Calculated properties

rMS-RPBEl run on YZnSbO (space group R-3m) finished: cell volume V (hexagonal axes, 24 atoms) = 483.6 Å³
PBEsol run on AuCu3-type YIn3 finished: unit cell volume (Z = 1) = 95.18 Å³
PET-OMAD-S (machine-learned potential) run on Sc2PdAg (space group Fm-3m) finished: cell volume = 292.1 Å³, number of atoms in the cell = 16
PET-OMAD-S+D3(BJ) (machine-learned potential) run on CuAu-ordered Ga2AsSb (space group P-4m2) finished: conventional cell volume = 98.63 Å³, number of formula units Z = 1
SevenNet-l3i5 (machine-learned potential) run on GeSn2N4 (space group P21/m) finished: unit cell volume = 220.8 Å³, number of atoms in the cell = 14, volume per atom = 15.77 Å³
PET-OMAD-S (machine-learned potential) run on rock-salt SrO (space group Fm-3m) finished: conventional cell volume (8 atoms) = 134.5 Å³
r2SCAN run on TaMo8 (space group I4/mmm) finished: unit cell volume = 285.8 Å³, number of atoms in the cell = 18
PBEsol run on Cs3H2F (space group Immm) finished: unit-cell volume = 346.0 Å³, number of formula units Z = 2
r2SCAN run on Ba3ZnMoO7 (space group Cmcm) finished: volume of the conventional unit cell = 710.4 Å³, number of atoms in the cell = 48
BEEF-vdW run on KTaO3 (space group R-3) finished: unit-cell volume (hexagonal axes, 30 atoms) = 478.2 Å³, volume per atom = 15.94 Å³
GFN1-xTB (tight binding) run on In3BP4 (space group P-43m) finished: volume of the conventional unit cell = 178.9 Å³, number of atoms in the cell = 8, volume per atom = 22.37 Å³
SevenNet-l3i5 (machine-learned potential) run on La2PtP2 (space group P63/mmc) finished: volume of the unit cell = 239.3 Å³, number of atoms in the cell = 10
r2SCAN+rVV10 run on SiCCl3F3 (space group C2/m) finished: unit cell volume = 643.2 Å³, number of formula units Z = 4
PBEsol run on Sb2B3N5 (space group I-4m2) finished: unit cell volume (Z = 2) = 185.5 Å³, volume per atom = 9.274 Å³
r2SCAN run on KTlCdSiS4 (space group I222) finished: unit cell volume = 391.5 Å³, number of atoms in the cell = 16, volume per atom = 24.47 Å³
PET-OMAD-S (machine-learned potential) run on Ga3AlSb4 (space group P3m1) finished: cell volume = 229.3 Å³, number of atoms in the cell = 8